Ag3Ge5P6 (I-43m) was studied in r2SCAN, where its phosphorus 3p band centre (filled states only, valence band top at zero) equals -3.89 eV.